DFT results

[r2SCAN+rVV10] orthorhombic U2SiO8·2H2O in Fddd: density = 5.21 g/cc, E_hull (compound itself excluded from the hull) = 13 meV/atom, E_coh = 5.65 eV/atom; vs measured: density = 5.088 g/cm³ (soddyite, from X-ray cell)